Computed values

La5ScZn6 (space group Immm); r2SCAN; ΔEf -0.31 eV atom⁻¹
Ba6AuSe2I3 (space group C2/m); r2SCAN+rVV10; ΔEf -1.73 eV atom⁻¹
Cu4Cd2SiGeSe4Te4 (space group P1); AM05 (remark: doubtful: it includes the strain energy of another functional's geometry); ΔEf -0.23 eV atom⁻¹
LaAu4Al8Si (space group I4/mmm); r2SCAN; ΔEf -0.59 eV atom⁻¹
Mo2N (space group P63/mmc); TM; ΔEf -0.35 eV atom⁻¹; vs measured: Mo2N (phase not stated): formation enthalpy = -19.5 kcal/mol, or -0.282 eV/atom (298.15 K, combustion calorimetry)
AgSc16Mo7O48 (space group Fmmm); r2SCAN; ΔEf -2.90 eV atom⁻¹
Sb2S (space group P-3m1); rev-vdW-DF2; ΔEf -0.13 eV atom⁻¹
CsPd2Cl5 (space group Pnma); r2SCAN+rVV10; ΔEf -1.14 eV atom⁻¹
Ni3AgSn3 (space group Cm); PBEsol; ΔEf -0.14 eV atom⁻¹
ordered Mg0.5Cd0.5Se (space group I-42d); r2SCAN; ΔEf -1.11 eV atom⁻¹
ordered Cs3Ta0.5Nb0.5Se4 (space group P-43m); r2SCAN; ΔEf -1.35 eV atom⁻¹
ordered Sr0.5Ca0.5SiP2 (space group I-4); r2SCAN; ΔEf -0.81 eV atom⁻¹